Calculated properties

Crystal & Symmetry & Functional & Remark & Result \\
\hline
Ge$_{4}$Bi$_{3}$SbTe$_{10}$ & Pm & DFT-PBEsol & - & unit-cell volume 562.8 Å³; number of formula units Z 1; volume per atom 31.26 Å³ \\
pyrochlore Gd$_{2}$Sn$_{2}$O$_{7}$ & - & DFT-r2SCAN & - & cell volume 1150 Å³; number of atoms in the cell 88 \\
Cr1 Mo2 O6 V1 & R3 & r2SCAN+U+rVV10 & - & unit cell volume (hexagonal axes) 325.8 Å³; number of formula units Z 3; volume per atom 10.86 Å³ \\
langasite-type Ca$_{3}$Al$_{3}$TaSi$_{2}$O$_{14}$ & - & DFT-HSE06 & - & unit cell volume (Z = 1) 274.4 Å³ \\
Nb$_{5}$Mo$_{4}$ & I4/mmm & SevenNet-l3i5 (machine-learned potential) & - & volume of the unit cell (18 atoms) 308.2 Å³ \\
IrAgZn$_{2}$ & Fm$\bar{3}$m & DFT-r2SCAN & - & cell volume V 229.4 Å³; number of atoms in the cell 16; volume per atom 14.34 Å³ \\
CrIn$_{2}$Se$_{4}$ & Imma & PET-OMat-S (machine-learned potential) & - & unit cell volume 731.1 Å³; number of formula units Z 4; volume per atom 26.11 Å³ \\
epsilon-TeI$_{4}$ & - & rev-vdW-DF2 & - & cell volume V (80 atoms) 3334 Å³ \\
Sc$_{6}$S & P$\bar{3}$1m & MACE-MPA-0 (machine-learned potential) & - & cell volume V 166.6 Å³; number of atoms in the cell 7; volume per atom 23.80 Å³ \\
Tl$_{2}$MoF$_{5}$ & C2/c & r2SCAN+U & - & unit cell volume 578.6 Å³; number of formula units Z 4; volume per atom 18.08 Å³ \\
TlLu$_{2}$Cl$_{7}$ & R3 & DFT-HSE06 & - & unit cell volume (hexagonal axes, 30 atoms) 881.7 Å³; volume per atom 29.39 Å³ \\
GdSO$_{4}$Cl & P2$_{1}$/c & PBE+U & - & volume of the conventional unit cell 425.3 Å³; number of atoms in the cell 28; volume per atom 15.19 Å³ \\
Li2ZrF6 & P-31m & r2SCAN0 & - & unit cell volume (9 atoms) 96.75 Å³ \\
Mo4NiGaC2 & P-6m2 & DFT-PBEsol & - & cell volume 101.5 Å³; number of formula units Z 1 \\
PtCoSi4 & R-3m & DFT-PBEsol & - & unit-cell volume (hexagonal axes) 509.3 Å³; number of atoms in the cell 36 \\
HoTiGe & P4/nmm & DFT-r2SCAN & doubtful & cell volume V (Z = 2) 124.7 Å³ \\
Zr$_{4}$MoC$_{4}$ & I4/m & DFT-r2SCAN & - & unit cell volume (18 atoms) 246.9 Å³ \\
In$_{4}$Te$_{3}$S$_{3}$ & P1 & DFT-PBEsol & - & conventional cell volume 306.5 Å³; number of formula units Z 1 \\
Co2PBi & P-6m2 & DFT-PBEsol & - & unit cell volume (Z = 1) 59.60 Å³ \\
La$_{3}$Mg$_{3}$Ni$_{2}$Rh & P$\bar{6}$2m & DFT-r2SCAN & - & cell volume (9 atoms) 202.2 Å³; volume per atom 22.47 Å³ \\
Sr$_{2}$Lu$_{6}$O$_{11}$ & Fdd2 & DFT-HSE06 & - & cell volume V (Z = 8) 2108 Å³; volume per atom 13.87 Å³ \\
SmCa & P4/mmm & DFT-PBEsol & - & cell volume 75.39 Å³; number of formula units Z 1; volume per atom 37.70 Å³ \\
C5H5AgN2O2 & P21/c, no. 14 & r2SCAN+rVV10 & - & volume of the conventional unit cell 564.0 Å³; number of formula units Z 4 \\
TiAs$_{4}$ & Cmmm & rVV10 & - & cell volume (Z = 2) 210.2 Å³ \\